Calculated properties

We ran DFT (PBEsol) on hexagonal UCoGe in P6_3/mmc, No. 194 and found that its net magnetic moment is 1.59 μB/formula unit.

We ran r²SCAN+rVV10 on ThCr2Si2-type BaPd2As2 in I4/mmm, No. 139 and found that its net magnetic moment is 0.00 μB/formula unit.